Computed values

EAM (force field) predicts that Ag4PtPd4 (No. 139) (+2% uniaxial strain along [001], other dimensions held) has an energy relative to the unstrained structure of 3.521 meV/atom and a σ (uniaxial, tension positive) of 3.520 GPa.
PBEsol gives galena (PbS) (No. 225) (+1% uniaxial strain along [110], other dimensions held) an energy relative to the unstrained structure of 0.667 meV/atom and a σ (uniaxial, tension positive) of 0.999 GPa.
PET-OMAD-S (machine-learned potential) gives Ba3Ge2Si2 (No. 71) (+2.25% biaxial strain in the (001) plane, other dimensions held) an energy relative to the unstrained structure of 7.392 meV/atom and an avg. in-plane stress (+ = tension) of 1.760 GPa.
Tersoff (force field) predicts that SiGe7 (No. 115) (-1% uniaxial strain along [110]) has an energy relative to the unstrained structure of 0.801 meV/atom and a σ (uniaxial, tension positive) of -1.147 GPa.
optB86b-vdW predicts that Ga3AlPAs3 (Pmm2) (+3% biaxial strain in the (001) plane, other dimensions held) has an energy relative to the unstrained structure of 18.82 meV/atom and an avg. in-plane stress (+ = tension) of 4.172 GPa.
Tersoff (force field) predicts that SiGe (No. 115) (+1.5% biaxial strain in the (100) plane, other dimensions held) has an energy relative to the unstrained structure of 6.139 meV/atom and an avg. in-plane stress (+ = tension) of 2.983 GPa.
GFN1-xTB (tight binding) predicts that GeBi2Te4 (No. 166) (-3.6% uniaxial strain along [1-100], other dimensions held) has an energy relative to the unstrained structure of 13.89 meV/atom and a σ (uniaxial, tension positive) of -4.663 GPa.
EAM (force field) predicts that PtCu3 (Pm-3m) (-2% biaxial strain in the (110) plane) has an energy relative to the unstrained structure of 8.264 meV/atom and an avg. in-plane stress (+ = tension) of -5.734 GPa.
r2SCAN+D3(BJ) predicts that Hf2S3Se (No. 6) (-1.5% biaxial strain in the (100) plane) has an energy relative to the unstrained structure of 5.639 meV/atom and an avg. in-plane stress (+ = tension) of -2.670 GPa.
r2SCAN predicts that InAl4N5 (R-3m) (+1.6% biaxial strain in the (0001) plane) has an energy relative to the unstrained structure of 9.310 meV/atom and an avg. in-plane stress (+ = tension) of 9.973 GPa.
PET-OMat-S (machine-learned potential) predicts that CrMnSb2O8 (Cmmm) (+1.5% shear strain between [010] and [100]) has an energy relative to the unstrained structure of 0.247 meV/atom and a tangential stress of 0.488 GPa.
r2SCAN+D3(BJ) predicts that Sn2ZrSe6 (R-3) (-2.4% biaxial strain in the (0001) plane) has an energy relative to the unstrained structure of 11.91 meV/atom and an avg. in-plane stress (+ = tension) of -3.138 GPa.
PBEsol gives NaAu3ZrTe4 (P-42m) (-1.2% biaxial strain in the (100) plane) an energy relative to the unstrained structure of 1.796 meV/atom and an avg. in-plane stress (+ = tension) of -0.807 GPa.
PBEsol predicts that rhombohedral perovskite AlLaO3 (-1% biaxial strain in the (10-10) plane) has an energy relative to the unstrained structure of 2.686 meV/atom and an avg. in-plane stress (+ = tension) of -4.106 GPa.
PBEsol predicts that SnAlMn (No. 62) (-1.6% biaxial strain in the (001) plane) has an energy relative to the unstrained structure of 4.249 meV/atom and an avg. in-plane stress (+ = tension) of -2.847 GPa.
PET-OMat-S (machine-learned potential) predicts that NiMn2Cr (No. 123) (+1.5% uniaxial strain along [100]) has an energy relative to the unstrained structure of 0.242 meV/atom and a σ (uniaxial, tension positive) of 0.418 GPa.